{"formula": "Hg3Mo8Se16", "sg": "R3m", "xc": "HSE06 with spin-orbit coupling", "decrease in the HSE06 bandgap on including SOC [eV]": 0.04}